Computed values

rhombohedral Sr₂MgTeO₆ [R3̄m]
functional: HSE06
computed Eg: 5.0 eV